First-principles data

Calculations on rhombohedral LaIr$_{3}$ (No. 166) with r2SCAN0 yield a unit-cell volume (hexagonal axes, Z = 9) of 655.6 Å³.